Q: What does r²SCAN + spin-orbit coupling give for negative charge carriers (e⁻) in ScGaS3 (Pnma)?
A: The Seebeck coefficient at 600 K and a carrier concentration of 1e+18 cm⁻³ is -716 μV K⁻¹, the Seebeck coefficient at 600 K and a carrier concentration of 1e+19 cm⁻³ is -518 μV K⁻¹, the Seebeck coefficient at 600 K and a carrier concentration of 1e+20 cm⁻³ is -322 μV K⁻¹ and the Seebeck coefficient at 600 K and a carrier concentration of 1e+21 cm⁻³ is -138 μV K⁻¹.

Q: What does r²SCAN + spin-orbit coupling give for negative charge carriers (e⁻) in hexagonal LaPO4 (remark: The electrons are so heavy that they may hop rather than move in bands, which the calculation assumes)?
A: The Seebeck coefficient at 600 K and a carrier concentration of 1e+18 cm⁻³ is -922 μV K⁻¹, the Seebeck coefficient at 600 K and a carrier concentration of 1e+19 cm⁻³ is -724 μV K⁻¹, the Seebeck coefficient at 600 K and a carrier concentration of 1e+20 cm⁻³ is -525 μV K⁻¹ and the Seebeck coefficient at 600 K and a carrier concentration of 1e+21 cm⁻³ is -327 μV K⁻¹.

Q: What does HSE06 + spin-orbit coupling give for valence-band holes in Sr2Ta2O7 (Cmc21)?
A: The Seebeck coefficient at 600 K and a carrier concentration of 1e+18 cm⁻³ is 772 μV K⁻¹, the Seebeck coefficient at 600 K and a carrier concentration of 1e+19 cm⁻³ is 573 μV K⁻¹, the Seebeck coefficient at 600 K and a carrier concentration of 1e+20 cm⁻³ is 376 μV K⁻¹ and the Seebeck coefficient at 600 K and a carrier concentration of 1e+21 cm⁻³ is 186 μV K⁻¹.

Task: estimate the HSE06 + spin-orbit coupling result for negative charge carriers (e⁻) in Ca4GeP4 (P42/nmc).
Answer: Seebeck coefficient at 600 K and a carrier concentration of 1e+18 cm⁻³ -496 μV K⁻¹, Seebeck coefficient at 600 K and a carrier concentration of 1e+19 cm⁻³ -301 μV K⁻¹ and Seebeck coefficient at 600 K and a carrier concentration of 1e+20 cm⁻³ -126 μV K⁻¹